BaCu2F8 (I422) by r²SCAN shifted to the HSE06 gap => refractive index at long wavelengths 1.57, electronic permittivity 2.47, refractive index at 589 nm 1.60, birefringence at long wavelengths 0.130, birefringence at 589 nm 0.145, Abbe number 25
potassium silver rhodium fluoride K₂AgRhF₆ (Fm3̄m, no. 225) by r2SCAN => energy of formation -2.24 eV per atom